TiSi2O6 [C2/c], Al substitutional on Ti (Al_Ti)
functional: r²SCAN with HSE06 band edges
transition level above valence band (+1/0): 0.45 eV
transition level below conduction band (+1/0): 4.77 eV
transition level above valence band (0/-1): 1.42 eV
transition level below conduction band (0/-1): 3.80 eV

a-LaAlO (atomic ratio La:Al:O = 20:20:60), Ga substitutional on La (Ga_La)
functional: HSE06
remark: this method failed its lab check; a learned potential made the glass; the carrier often lies away from the defect
standard deviation over sites of the transition level above valence band (+1/0): 0.24 eV

TaWCo6 [P-6m2]
functional: r²SCAN
nearest neighbours (Co–Co): 2.44 Å
nearest neighbours (Ta–Co): 2.55 Å
nearest neighbours (W–Co): 2.55 Å

Ca2Ir2Zn3Sn [Cm]
functional: r²SCAN
elastic constant (C11): 86.0 GPa
elastic constant (C12): 32.3 GPa
elastic constant (C13): 31.5 GPa
elastic constant (C22): 118 GPa
elastic constant (C23): 75.6 GPa
elastic constant (C33): 87.9 GPa

Cs3Sc2CrTe6 [C2/m]
functional: r²SCAN+rVV10
formation energy: -1.24 eV/atom

Mg12ZnGa3 [P4/mmm]
functional: r²SCAN
unscreened plasma energy of free electrons: 7.06 eV
least unscreened plasma energy over polarisations: 6.63 eV
lowest plasmon: 12.06 eV
plasmonic quality −ε1/ε2 at 633 nm: 1.7
sunlight absorbed by an opaque piece: 17 %
daylight through a 10 nm film: 19 %

Pb3SnSTe3 [R3m]
functional: PET-OMAD-S (machine-learned potential)
lowest optical phonon at the zone centre (negative if imaginary): 35.53 cm⁻¹

indium gallium zinc oxide [R3m], Zr substitutional on In (Zr_In)
functional: r²SCAN with HSE06 band edges
remark: further charges may be stable
transition level below conduction band (+1/0): 0.03 eV

C10H12Br4O [P21]
functional: r²SCAN+rVV10
electron effective mass: 2.50 m_e

HgPF6Br [P1], freestanding sheet, 1L nanosheet
functional: r²SCAN+D3(BJ)
cleavage energy: 0.35 J/m2

Tl3ClBr2 [Immm]
functional: LAK
computed band gap: 2.64 eV

Ag2Au5Ge2 [P-1]
functional: r²SCAN
states at Fermi level with spin-orbit coupling: 0.21 per eV per atom

Al2NP [P-4m2]
functional: HSE06
lowest optical phonon at the zone centre (negative if imaginary): 122.8 cm⁻¹

USSe [Pnma]
functional: PBEsol
lattice constant a: 7.173 Å
lattice constant b: 4.002 Å
lattice constant c: 8.534 Å
density: 9.465 g/cm³
mean distance to the nearest neighbour: 2.780 Å
shortest distance from Se to its first shell of neighbours: 2.972 Å

orthorhombic silver sulphate
functional: r²SCAN
gap slope with pressure: 7.3 meV/GPa
computed gap slope with log volume: -0.47 eV
computed least direct gap slope with log volume: -0.65 eV
hydrostatic bulk modulus: 64.7 GPa

Y2CoTiO6 [R-3]
functional: r²SCAN
magnetic moment: 0.30 μB/atom